Calculated properties

Au2NiAs2 (space group P-1, No. 2) by r2SCAN+rVV10 -> V/N 16.6 A^3/atom
NiScNS (space group P4/mmm, No. 123) by r²SCAN -> reflectance (589 nm) 44.66 %, optical constant n at 589 nm 1.294, absorption index k at 589 nm 2.022, optical constant n at 193 nm 1.820, absorption index k at 193 nm 1.502
NiSeO4 (space group Cmcm) by r2SCAN+U -> elastic stiffness C11 237 GPa, elastic stiffness C12 63.2 GPa, elastic stiffness C13 58.9 GPa, elastic stiffness C22 121 GPa, elastic stiffness C23 45.8 GPa, elastic stiffness C33 107 GPa
DyCo2Ge2 (space group I4/mmm) by r²SCAN -> ω_max 302 cm-1, average phonon frequency 183 cm-1, Debye temperature θ_D from the average phonon frequency 351 K, largest gap in the phonon spectrum 0 cm-1, energy of zero-point lattice vibrations 34.0 meV atom⁻¹, heat capacity per unit mass at constant volume and 298 K 0.272 kJ/(kg K)
AgPdMoO5 (space group C2/c) by r²SCAN -> per-atom electron population of the occupied Ag(4d) states 9.7, centre of gravity of the occupied Ag 4d states with respect to the Fermi energy -2.29 eV, per-atom electron population of the occupied Pd(4d) states 8.3, centre of gravity of the occupied Pd 4d states with respect to the Fermi energy -2.59 eV, per-atom electron population of the occupied Mo(4d) states 3.5, centre of gravity of the occupied Mo 4d states with respect to the Fermi energy -5.21 eV
SnPdCoTi (space group I-4m2, No. 119) by r²SCAN -> σ_abs/V for a small spherical nanoparticle in water at λ = 400–700 nm 10 μm²/μm³, σ_abs/V for a small spherical nanoparticle in water at λ = 700–1350 nm 4.1 μm²/μm³
Y2Rh3Sn5 (space group Cmc21) by r²SCAN -> unscreened Drude ħω_p 3.21 eV, lowest of the three principal unscreened plasma energies 1.52 eV, lowest-energy plasmon 15.86 eV, solar-weighted absorptance of an optically thick sample 47 %, visible light transmittance of a 10 nm film 23 %, energy width ΔE of the hyperbolic window 0.00 eV
Ba2Au2Ge (space group C2/m) by r²SCAN -> unscreened Drude ħω_p 2.09 eV, lowest of the three principal unscreened plasma energies 1.04 eV, lowest-energy plasmon 2.83 eV, energy width of the transparent range above the plasmon 0.00 eV, Q_LSP (−ε′/ε″) at 633 nm 0.25, solar-weighted absorptance of an optically thick sample 50 %